Computed values

At the r2SCAN+rVV10 level, Th4Os2Br3 [P-3m1] shows a volume of the conventional unit cell (9 atoms) of 267.6 Å³.

According to PBEsol, MgCu2SiS2Te2 [C2] has a volume of the conventional unit cell of 357.0 Å³ and a number of formula units Z of 2.

According to r²SCAN, HfB<sub>2</sub>O<sub>5</sub> [P1] has a volume of the conventional unit cell (8 atoms) of 73.36 Å³ and a volume per atom of 9.170 Å³.

At the PBEsol level, Cd5HgS4Se2 [P3m1] shows a volume of the conventional unit cell (Z = 1) of 311.0 Å³ and a volume per atom of 25.92 Å³.

According to r²SCAN, Rh<sub>2</sub>IrGa<sub>4</sub> [Cmmm] has a volume of the conventional unit cell (14 atoms) of 209.2 Å³.

At the r2SCAN+rVV10 level, CsSn<sub>7</sub>Se<sub>8</sub>S<sub>6</sub> [R-3] shows a volume of the conventional unit cell (hexagonal axes, Z = 6) of 3852 Å³.

According to PBE, Sr2HfPbO6 [Fm-3m] has a volume of the conventional unit cell of 591.5 Å³ and a number of formula units Z of 4.

According to PBEsol, RbWCl<sub>6</sub> [R-3m] has a volume of the conventional unit cell (hexagonal axes, Z = 3) of 658.0 Å³ and a volume per atom of 27.42 Å³.